Calculated properties

When TbCo2B2 in I4/mmm is calculated with r2SCAN meta-GGA, the cell volume per atom is 11.8 Å^3/atom.
We ran r2SCAN+U on Ra2UAmO6 in C2/m and found that its cell volume per atom is 17.7 Å^3/atom.
We ran DFT (PBEsol) on ordered AlAs0.4Sb0.6 in R-3m (-2% strain applied along the [0001] axis) and found that its cell volume per atom is 20.9 Å^3/atom.
When La2Cu5Si3 in Ibam is calculated with r2SCAN meta-GGA, the cell volume per atom is 17.1 Å^3/atom.
We ran r2SCAN meta-GGA on TaV2C2 in I4/mmm and found that its cell volume per atom is 10.9 Å^3/atom.
When Hg3STe2 in Cc is calculated with PET-MAD-S 1.6 (machine-learned potential), the cell volume per atom is 32.1 Å^3/atom.
We ran HSE06+D3 on Bi15Po2O16Cl15 in P4mm and found that its cell volume per atom is 18.2 Å^3/atom.
We ran r2SCAN meta-GGA on Ti3Pt4 in I4/mmm (-0.8% strain applied along the [100] axis) and found that its cell volume per atom is 15.9 Å^3/atom.
We ran r2SCAN+rVV10 on La2SiO2 in I4/mmm and found that its cell volume per atom is 22.1 Å^3/atom.
When Y2CuAgO4 in P-6m2 is calculated with DFT (PBEsol), the cell volume per atom is 15.6 Å^3/atom.
When Na3Sc2MoO6 in C2/m is calculated with r2SCAN+U, the cell volume per atom is 11.7 Å^3/atom.
When Al5P2AsN2 in I-4m2 is calculated with r2SCAN meta-GGA, the cell volume per atom is 16.1 Å^3/atom.